When the (11-20) surface of Mg2Zn3Se2Te3 (R3m) (4.3 Å film) is calculated with DFT-PBEsol, the computed band gap is 2.17 eV.
When NaTl3F6 (Fm-3m) is calculated with DFT-HSE06, the computed band gap is 4.87 eV.
We ran DFT-HSE06 on DySnF7 (P21) (remark: 4f levels left out) and found that its computed band gap is 7.45 eV.
When C4H6BF4LiO2 (P212121, #19) is calculated with DFT-HSE06, the computed band gap is 7.47 eV.
When SnPdBaSe4 (I4/mcm, #140) is calculated with DFT-r2SCAN, the computed band gap is 1.09 eV.
When PuRhF6 (R-3, #148) is calculated with DFT-HSE06, the computed band gap is 2.54 eV.
When a (10-10)-oriented MgSr2S3 surface (P-3m1, #164) (7.0 Å film) is calculated with DFT-HSE06, the computed band gap is 3.03 eV.
When Ir2Te2BrCl (Pmm2, #25) is calculated with r2SCAN+rVV10, the computed band gap is 0.00 eV.
We ran DFT-HSE06 on CuBa2Si2O7 (P-421m, #113) and found that its computed band gap is 3.92 eV.
We ran GW (G₀W₀@PBE) on Na2CO3 (P63/mmc) (-1.5% biaxial strain in the (0001) plane, other dimensions held) and found that its computed band gap is 6.01 eV.
We ran PBE0 on Al4BAs3Sb2 (R3m) (at 2 GPa) and found that its computed band gap is 0.52 eV.
When Sc2Fe3Pt (P63/mmc) is calculated with DFT-HSE06, the computed band gap is 0.00 eV.
When Ta16Mg7BiO48 (Fmmm, #69) is calculated with DFT-HSE06, the computed band gap is 0.00 eV.
When CaAg5In (I-4m2) is calculated with HSE12s, the computed band gap is 0.00 eV.
When InRuBaP (P4/nmm, #129) is calculated with DFT-HSE06, the computed band gap is 0.00 eV.
When a 2D sheet of Ti2ZrHfS8 (C2/m, #12) (2 layers) is calculated with rev-vdW-DF2, the computed band gap is 0.38 eV.